DFT results

| compound | symmetry | case | functional | result |
|---|---|---|---|---|
| InGa7Te3Se5 | No. 156 | -1.5% (0001) biaxial strain | rev-vdW-DF2 | cell volume per atom 27.1 A^3/atom |
| La3Cd2As6 | No. 12 | - | r2SCAN | interband imaginary permittivity ε″ at 3 eV 14; interband imaginary permittivity ε″ at 5 eV 9.3 |